{"formula": "AmO6Ti2", "sg": "No. 12", "xc": "r²SCAN", "Am spin moment magnitude (with SOC) [Bohr magnetons]": 4.41}
{"formula": "Ba2O6SeYb", "sg": "No. 225", "xc": "r²SCAN", "Yb spin moment magnitude (with SOC) [Bohr magnetons]": 0.66}
{"formula": "TlPdPuSe3", "sg": "Cmcm", "xc": "r²SCAN+rVV10", "Pd spin moment magnitude (with SOC) [Bohr magnetons]": 0.24, "Pu spin moment magnitude (with SOC) [Bohr magnetons]": 4.01, "Se spin moment magnitude (with SOC) [Bohr magnetons]": 0.13}
{"formula": "RaMnN2", "sg": "Cmce", "xc": "r²SCAN", "Mn spin moment magnitude (with SOC) [Bohr magnetons]": 1.98}